DFT results

compound  space group  case  method  surface energy γ [J/m2]
monoclinic O1 S2 Sm2 (100) surface  P2_1/c  outermost layer S, subsurface Sm  DFT-r2SCAN  0.90